First-principles data

B2 CoTi (No. 221); HSE06; conventional cell volume 27.52 Å³; number of atoms in the cell 2
ZnHg2Cd3Te6 (No. 156); r2SCAN; conventional cell volume 411.2 Å³; number of atoms in the cell 12; volume per atom 34.26 Å³
cubic YOF (No. 216); r2SCAN; conventional cell volume 155.9 Å³; number of atoms in the cell 12; volume per atom 12.99 Å³
Nb3TaZr2N2 (No. 74); PET-OMat-S (machine-learned potential); conventional cell volume 497.5 Å³; number of formula units Z 4
Zn2SSe (No. 156); PBE; conventional cell volume 350.1 Å³; number of formula units Z 4
Au2Na3K3S4 (No. 155); HSE06; conventional cell volume (hexagonal axes) 1002 Å³; number of formula units Z 3
ErLi2RbCl6 (No. 149); r2SCAN+rVV10; conventional cell volume 281.1 Å³; number of atoms in the cell 10; volume per atom 28.11 Å³
rock-salt CsH (No. 225); SevenNet-0 (machine-learned potential); conventional cell volume 264.9 Å³; number of atoms in the cell 8; volume per atom 33.11 Å³